DFT results

formula & space group & case & method & remark & result \\
\hline
zinc-blende gallium monophosphide & F-43m, cubic & tellurium substitutional on phosphorus adjacent to a nitrogen substitutional on phosphorus (Te(P)–N(P)) & hybrid DFT (HSE06) & the host may rearrange around N_P–Te_P(-1) & net spin magnetic moment ms at defect charge -1 0 μB \\
diamond-cubic Ge & Fd-3m & Al on Ge's site next to Ga on Ge's site & hybrid DFT (HSE06) & - & net spin magnetic moment ms at defect charge -1 1 μB \\
A-type lanthanum sesquioxide & - & strontium substitutional on lanthanum adjacent to an aluminum substitutional on lanthanum (Sr(La)–Al(La)) & hybrid DFT (HSE06) & the host may rearrange around Al_La–Sr_La(+1) & net spin magnetic moment ms at defect charge +1 2 μB \\
cubic yttrium sesquioxide & Ia-3, cubic & yttrium monovacancy (V(Y)) & hybrid DFT (HSE06) & - & net spin magnetic moment ms at defect charge 0 1 μB; net spin magnetic moment ms at defect charge -3 0 μB \\
β-Ga2O3 & C2/m & Al on Ga's site next to Ti on Ga's site & hybrid DFT (HSE06) & - & net spin magnetic moment ms at defect charge +1 0 μB; net spin magnetic moment ms at defect charge 0 1 μB \\
diamond cubic elemental silicon & - & oxygen in an interstitial position adjacent to a platinum substitutional (O(i)–Pt(Si)) & hybrid DFT (HSE06) & - & net spin magnetic moment ms at defect charge +1 1 μB; net spin magnetic moment ms at defect charge 0 0 μB; net spin magnetic moment ms at defect charge -1 1 μB \\
wurtzite gallium mononitride & - & lithium substitutional on gallium adjacent to a boron substitutional on gallium (Li(Ga)–B(Ga)) & hybrid DFT (HSE06) & the host may rearrange around B_Ga–Li_Ga(+2) & net spin magnetic moment ms at defect charge +2 2 μB \\
BN & F-43m & Be on B's site next to S on N's site & hybrid DFT (HSE06) & - & net spin magnetic moment ms at defect charge 0 0 μB \\
zinc-blende CdTe & F-43m & Na on Cd's site next to a vacancy of Cd & hybrid DFT (HSE06) & - & net spin magnetic moment ms at defect charge 0 1 μB; net spin magnetic moment ms at defect charge -1 0 μB; net spin magnetic moment ms at defect charge -3 0 μB \\
α-Al2O3 & R-3c & Ga on Al's site next to Zr on Al's site & hybrid DFT (HSE06) & some electrons of Ga_Al–Zr_Al(-2) may be the host's own & net spin magnetic moment ms at defect charge -2 1 μB \\
zinc-blende Si0.5Ge0.5 & - & germanium monovacancy adjacent to a carbon substitutional on silicon (V(Ge)–C(Si)), ordered alloy phase & hybrid DFT (HSE06) & C_Si–v_Ge(-2) can rearrange into a lower defect & net spin magnetic moment ms at defect charge -2 0 μB \\
diamond (carbon) & - & beryllium substitutional adjacent to a beryllium substitutional (Be(C)–Be(C)) & hybrid DFT (HSE06) & - & net spin magnetic moment ms at defect charge +1 1 μB; net spin magnetic moment ms at defect charge 0 2 μB; net spin magnetic moment ms at defect charge -1 1 μB; net spin magnetic moment ms at defect charge -2 0 μB \\